Computed values

Ca6YMn(BO3)6 [P-1] by r2SCAN+U (remark: the magnetic order is undecided) -> largest local moment 3.35 μ_B, saturation magnetic polarisation J_s 0.13 T, energy by which FM order is favored over the best competing order -1 meV per magnetic atom
TaNb2Au2 [I4/mmm] by r²SCAN -> mean Bader charge on tantalum atoms 0.12 e, mean Bader charge on niobium atoms 0.74 e, mean Bader charge on gold atoms -0.80 e
CsYZnSe3 [Cmcm] by r2SCAN+rVV10 -> one-dimensional rms displacement of Cs atoms at 298 K 0.148 Å, one-dimensional rms displacement of Y atoms at 298 K 0.101 Å, one-dimensional rms displacement of Zn atoms at 298 K 0.116 Å, one-dimensional rms displacement of Se atoms at 298 K 0.104 Å
CrMn2SnN [P4/mmm] by r²SCAN -> ρλ figure of merit along the worst transport axis 62.5 ×10⁻¹⁶ Ω m²
CoU2S5 [C2/c] by r²SCAN -> Co 3d PDOS at E_F (states/eV/Co atom) 0.22, U 6d PDOS at E_F (states/eV/U atom) 0.035, U 5f PDOS at E_F (states/eV/U atom) 0.39, S 3p PDOS at E_F (states/eV/S atom) 0.058
Rb3Ac(AsO4)2 [P-3m1] by r²SCAN -> m_e* (∥ ab) 0.44 m_e, electron effective mass along the c axis 0.42 m_e
C24H20N2O6 [P-1] by r2SCAN+rVV10 -> nitrogen electric field gradient (V_zz) -7.74 ×10²¹ V/m², asymmetry parameter η of the N EFG tensor 0.23, unsigned quadrupole coupling constant (QCC) of N 3.82 MHz, highest N NQR frequency 3.08 MHz
LiAgPuBr6 [P-31c] by r2SCAN+rVV10 -> effective valence band density of states (300 K) 2.1e+20 cm⁻³, E(VB) − E(VB−1) in the spin channel of the valence-band maximum 0.00 eV, absolute energy difference between the majority- and minority-spin VBMs 0.11 eV
Sr5Ta2Sb2O15 [P3m1] by r²SCAN -> enthalpy of formation -2.9 eV/atom
orthorhombic LaYO3 [Pnma], oxygen vacancy, Wyckoff 8d, x = 0.19, y = 0.57, z = 0.69 by r2SCAN with HSE06 band edges (remark: further charges may be stable) -> ZPL position for hole capture by a center of charge +1 3.27 eV, reorganization energy for hole capture by the q = +1 defect 0.89 eV, mean energy of the phonons coupled to hole capture by a centre of charge +1 46 meV, Huang–Rhys factor S (lower bound, hole capture, q = +1) 19.1, classical activation barrier to radiationless hole capture at a centre of charge +1 1.60 eV, peak emission energy E_em for hole capture at charge +1 (if radiative) 2.38 eV
Rh2OS2 [P-3c1] by r2SCAN+rVV10 -> total magnetic moment per atom 0.0 Bohr magnetons per atom
claudetite (As2O3) by r2SCAN+rVV10 -> electron occupation of the 4s subshell per arsenic atom 1.5, band center ε_4s − E_VBM of occupied As states -7.44 eV, electron occupation of the 4p subshell per arsenic atom 1.7, band center ε_4p − E_VBM of occupied As states -4.05 eV, electron occupation of the 2p subshell per oxygen atom 4.9, band center ε_2p − E_VBM of occupied O states -3.52 eV